Simulation summary

BiSe2Y3 (P-3m1) by Eliashberg theory (on r2SCAN's linear response, with PBEsol's spin-orbit correction) => product of λ and the phonons' mean square energy in r2SCAN, with any correction for spin-orbit coupling 90 meV², logarithmic mean energy of the phonons that couple 11.5 meV